r²SCAN predicts that tetragonal Al2ZnCuLa (I-4m2) has a cell volume V of 195.3 Å³ and a number of formula units Z of 2.

r²SCAN predicts that Sr2MgPt2Sn3 (Cm) has a unit-cell volume of 393.1 Å³, a number of formula units Z of 2 and a volume per atom of 24.57 Å³.

SevenNet-0 (machine-learned potential) predicts that cubic AlTiBi2O6 (Fm-3m) has a conventional cell volume of 477.0 Å³ and a number of atoms in the cell of 40.

r²SCAN predicts that tetragonal Al6CoRhRu4 (P4mm) has a unit cell volume (12 atoms) of 156.6 Å³.

PBE+D3(BJ) gives trigonal Ga2In2SSe3 (P3m1) a unit cell volume (8 atoms) of 208.9 Å³.

r²SCAN predicts that monoclinic Ta2NaKSi4O14 (Pc) has a cell volume of 605.9 Å³ and a number of formula units Z of 2.

r²SCAN gives ScPt2Sn (P63/mmc) a cell volume (Z = 2) of 149.1 Å³ and a volume per atom of 18.64 Å³.

PBE predicts that triclinic Cd3CaC4O12 (P-1) has a unit cell volume (20 atoms) of 251.0 Å³.